DFT results

At the r2SCAN+rVV10 level, ScHf5 [P-62m] shows an adhesion energy per unit area on Mg(0001) calculated with r2SCAN+rVV10 of 2.73 J m⁻² and a r2SCAN+rVV10 wetting ratio with Mg(0001) of 1.926.